Calculated properties

Formula  Space group  Case  Functional  Remark  Result
tetragonal Tl5Te2I  I4/mcm  -  r2SCAN+rVV10  -  Tl 6s orbital occupancy per atom 1.8; occupied Tl 6s band center relative to the valence band maximum -5.26 eV; Tl 6p orbital occupancy per atom 1.1; Te 5s orbital occupancy per atom 1.7; occupied Te 5s band center relative to the valence band maximum -10.72 eV; Te 5p orbital occupancy per atom 4.3
orthorhombic Ga2Mo  Cmcm  -  r2SCAN  -  bare Drude plasma energy 2.39 eV; smallest eigenvalue of the unscreened plasma frequency tensor 2.16 eV; lowest plasmon excitation energy 17.82 eV; absorptance averaged over the solar spectrum in the opaque limit 55 %; visible light transmission (VLT) through a 10 nm film 27 %; spectral width of the hyperbolic regime 0.00 eV
cubic Pd4SrNa  F-43m  -  r2SCAN  -  imaginary part of the dielectric constant due to interband transitions at 3 eV 7.4; imaginary part of the dielectric constant due to interband transitions at 5 eV 3.8
tetragonal HgCu2O4  I41/a  antisite Cu on the Hg sublattice, in equilibrium with the host's decomposition products  r2SCAN with HSE06 band edges  -  formation energy in the -1 charge state with the Fermi level at the valence band maximum 2.52 eV
rhombohedral InPF6  R-3m  -  r2SCAN  -  In-site Vzz 1.13 ×10²¹ V/m²; quadrupole asymmetry parameter for indium 0.00; magnitude of e²qQ/h at the In site 21.1 MHz; highest ν_NQR(In) 3.52 MHz; P-site Vzz -0.068 ×10²¹ V/m²; quadrupole asymmetry parameter for phosphorus 0.00
BaPbBO3Br  P3  +2.4% biaxial strain in the (0001) plane  PBEsol  -  theoretical direct band gap 4.045 eV
monoclinic Pt6La2Ge  C2/m  -  r2SCAN  -  E_f -1.00 eV/atom
MgZn  Pmma  -  r2SCAN  -  bare Drude plasma energy 7.52 eV; smallest eigenvalue of the unscreened plasma frequency tensor 6.78 eV; lowest plasmon excitation energy 12.11 eV; −ε1/ε2 at 633 nm 1.5; absorptance averaged over the solar spectrum in the opaque limit 18 %; visible light transmission (VLT) through a 10 nm film 15 %
a-ZrO2 with a La3Pt metal gate  -  -  r2SCAN  a learned potential made the glass  vacuum WF of the gate electrode with the dielectric removed 2.713 eV
Hg2GeTe4  I-4  +2.25% shear strain between [001] and [100]  PBEsol  -  lowest optical-branch frequency at the BZ center (negative for an imaginary mode) 33.77 1/cm
YPdGe  Imm2  (100) surface, ending in YPdGe over YPdGe  r2SCAN  -  scalar surface stress ½ Tr f (positive if tensile) 1.8 N/m
TaN(10-11) (P-62m) on Sc2S3(001) (Fddd)  -  -  r2SCAN+rVV10  -  shortest interatomic distance across the interface 2.09 Å; interface dipole potential -0.27 eV
hexagonal Zn3AuPt2Zr3  P-62m  -  r2SCAN  -  optical dielectric constant (real part, 633 nm) 2.4; imaginary permittivity ε″ at 633 nm 32
CaMoB3  P21/m  -  r2SCAN  -  Ca-3d N(EF) per eV per Ca atom 0.23; Mo-4d N(EF) per eV per Mo atom 0.64; B-2p N(EF) per eV per B atom 0.083
hexagonal LaSr2Si6  P6/mmm  -  HSE06  doubtful: it includes the strain energy of another functional's geometry  E_f -0.39 eV/atom
orthorhombic Sc2GeSe  Pmmn  -  r2SCAN  -  Se 4p orbital occupancy per atom 4.8; occupied Se 4p band center relative to the Fermi level -4.27 eV